Calculated properties

Si$_{0.40625}$Ge$_{0.59375}$/Si heterojunction grown on Si(001) by HSE06 + SOC -> electron barrier from the first layer into the second -0.210 eV, hole barrier from the first layer into the second 0.619 eV, calculated first layer's gap 0.713 eV, calculated second layer's gap 1.12 eV
In$_{0.8125}$Al$_{0.1875}$As$_{0.1875}$Sb$_{0.8125}$/In$_{0.5625}$Al$_{0.4375}$Sb heterojunction grown on InSb(001) by HSE06 + SOC -> electron barrier from the first layer into the second 0.476 eV, hole barrier from the first layer into the second 0.034 eV, calculated first layer's gap 0.094 eV, calculated second layer's gap 0.604 eV